Simulation summary

Task: estimate the r2SCAN result for VAu3Al (space group P-1).
Answer: plasma frequency 2.97 eV, rms Fermi velocity 3.74 ×10⁵ m/s, resistivity times mean free path 23.9 ×10⁻¹⁶ Ω m², lowest plasma frequency 2.21 eV, highest plasma frequency 3.90 eV and resistivity times mean free path along best axis 15.0 ×10⁻¹⁶ Ω m²

Task: estimate the HSE06 result for InSnS2Br (space group P21/m, monoclinic).
Answer: calculated least direct gap 2.03 eV, calculated band gap with spin-orbit coupling 1.95 eV and calculated least direct gap with spin-orbit coupling 2.02 eV

Task: estimate the r2SCAN result for a (011) slab of gallium vanadate (space group Cmcm, orthorhombic) (outermost layer 3 O, subsurface O).
Answer: calculated gap at face 3.04 eV

Task: estimate the r2SCAN result for a random alloy of Gd0.25Y0.75NbO4 (space group C2/c).
Answer: formation energy -3.45 eV/atom

Q: What does r2SCAN+U+rVV10 give for CuSeO4·5H2O (space group P-1)?
A: The nearest neighbours (H–O) is 0.97 Å, the nearest neighbours (Se–O) is 1.64 Å and the nearest neighbours (Cu–O) is 1.92 Å.

Task: estimate the r2SCAN+U+rVV10 result for Al2TiI2Br6 (space group C2/m, monoclinic).
Answer: mean electron effective mass 41.00 m_e

Q: What does r2SCAN give for KNa2AsO4 (space group I-42m, tetragonal)?
A: The nearest neighbours (As–O) is 1.70 Å, the nearest neighbours (Na–O) is 2.28 Å and the nearest neighbours (K–O) is 2.81 Å.

Q: What does MACE-MPA-0 (machine-learned potential) give for Pt2Ag (space group P-3m1, trigonal)?
A: The volume is 16.2 Å³/atom.

Q: What does SCAN+rVV10 give for CdGe2Br6 (space group C2/m, monoclinic)?
A: The formation energy is -0.90 eV/atom.

Task: estimate the r2SCAN+rVV10 result for Im-3m K(110) on F-43m GaSb(110).
Answer: shortest distance across 3.20 Å and interface dipole -1.88 eV

Q: What does r2SCAN give for Ca6AgIn5 (space group P2/m, monoclinic)?
A: The colour CIELAB (L*) is 80, the colour CIELAB (a*) is 2, the colour CIELAB (b*) is 1 and the colour CIELAB (C*) is 2.

Task: estimate the r2SCAN result for Li2BaZn2Si2 (space group R-3m, rhombohedral).
Answer: states at the Fermi level per eV per atom of its element (Ba 5d) 0.68, states at the Fermi level per eV per atom of its element (Zn 3d) 0.012 and states at the Fermi level per eV per atom of its element (Si 3p) 0.31

Task: estimate the LDA result for neutral V_In (site 1 of 4) in In4Ga2P3Sb3 (space group P1, triclinic) (36-site supercell).
Answer: density of states within about 0.4 eV of the Fermi level 0.256 states/eV per atom

Task: estimate the r2SCAN result for LaAlSe2 (space group Pm, monoclinic) (T/K = 600).
Answer: frequency below which heat is carried in 100 nm grains (50%) 70 cm-1 and frequency below which heat is carried in 100 nm grains (90%) 124 cm-1

Q: What does HSE06 give for a (101) slab of layered perovskite Li2La2Ti3O10 (outermost layer Li, subsurface O, from the bulk band edges)?
A: The surface ionization energy is 6.96 eV.

Q: What does r2SCAN give for Ti3AgZn4 (space group Pmmm)?
A: The log moment slope with log volume is 3.50 and the hydrostatic bulk modulus is 111 GPa.

Q: What does r2SCAN give for Sr3Ge4 (space group Immm, orthorhombic)?
A: The mean Bader charge (Sr) is 1.32 e and the mean Bader charge (Ge) is -0.99 e.

Task: estimate the r2SCAN result for SrMnRuGe2 (space group I-4m2, tetragonal).
Answer: bulk modulus 77 GPa

Task: estimate the r2SCAN+rVV10 result for AuSn4Sb2 (space group C2/m).
Answer: plasma frequency 4.98 eV, rms Fermi velocity 9.08 ×10⁵ m/s, resistivity times mean free path 19.4 ×10⁻¹⁶ Ω m², lowest plasma frequency 3.31 eV, highest plasma frequency 5.78 eV and resistivity times mean free path along best axis 15.3 ×10⁻¹⁶ Ω m²

Q: What does r2SCAN+U and HSE06 give for NiFeGaO4 (space group P4122)?
A: The elastic constant (C11) is 328 GPa, the elastic constant (C12) is 128 GPa, the elastic constant (C13) is 162 GPa, the elastic constant (C33) is 295 GPa, the elastic constant (C44) is 100 GPa and the elastic constant (C66) is 66.8 GPa.

Q: What does r2SCAN give for LiScSeS (space group R3m, rhombohedral)?
A: The hole mass (in the ab plane) is 0.44 m_e and the hole mass (along c) is 3.9 m_e.

Task: estimate the r2SCAN result for Ca2Pd2Pt2P3 (space group I-4m2, tetragonal).
Answer: net magnetic moment 0.00 μB/atom

Q: What does BEEF-vdW give for Sr2PdGa3 (space group P-6m2, hexagonal)?
A: The density of states within about 0.2 eV of the Fermi level is 0.639 states/eV per atom.

Task: estimate the SevenNet-0 (machine-learned potential) result for MoPt5Cu4 (space group P4/mmm, tetragonal) (under biaxial strain of +1% in the (001) plane).
Answer: volume 14.4 Å³/atom

Task: estimate the r2SCAN+rVV10 result for barium fluoride (110) with a ruthenium dioxide (100) overlayer.
Answer: shortest distance across 2.10 Å and interface dipole 3.27 eV

Q: What does r2SCAN give for Fe2As3 (space group R-3c, rhombohedral)?
A: The largest spin moment within a sphere is 1.75 μB, the mean spin splitting in the top 1 eV of filled states is 0.076 eV, the mean spin splitting in the bottom 1 eV of empty states is 0.045 eV, the largest spin polarisation of a current is 0.0 % and the best other order less best altermagnet is 5.9 meV per magnetic atom.

Task: estimate the r2SCAN result for Mg8CoAg2 (space group Immm, orthorhombic).
Answer: plasma frequency 3.84 eV, rms Fermi velocity 5.52 ×10⁵ m/s, resistivity times mean free path 20.6 ×10⁻¹⁶ Ω m², lowest plasma frequency 3.53 eV, highest plasma frequency 4.11 eV and resistivity times mean free path along best axis 18.1 ×10⁻¹⁶ Ω m²

Task: estimate the r2SCAN+rVV10 result for KSmS2 (0001) with a Co2FeGa (111) overlayer (remark: this method failed a lab check: work of separation).
Answer: work of separation 0.441 J/m²

Task: estimate the r2SCAN+rVV10 result for inverse perovskite Ba3SiO (T/K = 300).
Answer: frequency below which heat is carried (50%) 39 cm-1 and frequency below which heat is carried (90%) 142 cm-1

Q: What does r2SCAN give for YMg2Ga6 (space group P6/mmm, hexagonal)?
A: The reflectance (450 nm) is 71 %, the reflectance (550 nm) is 72 %, the reflectance (633 nm) is 70 % and the reflectance (650 nm) is 71 %.

Q: What does r2SCAN+rVV10 with HSE06 band edges give for Fm-3m Cs2TeCl6(100) on P41212 SiO2(001)?
A: The valence offset (film less substrate) is 3.37 eV and the conduction offset (film less substrate) is -0.999 eV.

Q: What does r2SCAN+rVV10 give for CPN3 (space group P212121, orthorhombic)?
A: The density is 2.67 g/cm³, the energy above competing phases is 87 meV/atom and the cohesive energy is 5.30 eV/atom.